Calculated properties

compound  symmetry  theory  result
ClCsKO2  Cm, monoclinic  DFT (r2SCAN)  volume of the conventional unit cell 271.9 Å³; number of atoms in the cell 10
AgInO6P2  C2, monoclinic  MACE-MPA-0+D3(BJ) (machine-learned potential)  conventional cell volume (20 atoms) 277.3 Å³; volume per atom 13.87 Å³
F6InNiTl  P312, trigonal  optB88-vdW  unit-cell volume 151.7 Å³; number of atoms in the cell 9
Ag2CuInSe4Ti  P-42m, tetragonal  MACE-MPA-0 (machine-learned potential)  conventional cell volume 252.0 Å³; number of formula units Z 1
AgIn4LaMg  P4/mmm, tetragonal  DFT (r2SCAN)  volume of the conventional unit cell (Z = 1) 177.8 Å³
ordered Ge0.5Si0.5O2  P21/c, monoclinic  DFT-PBEsol  unit-cell volume 104.4 Å³; number of atoms in the cell 12; volume per atom 8.696 Å³
HgPb3Se6Sn2  C2/m, monoclinic  vdW-DF2  cell volume V 758.0 Å³; number of atoms in the cell 24; volume per atom 31.58 Å³
AgKTe  P63/mmc, hexagonal  DFT-PBEsol  unit cell volume 185.5 Å³; number of formula units Z 2; volume per atom 30.92 Å³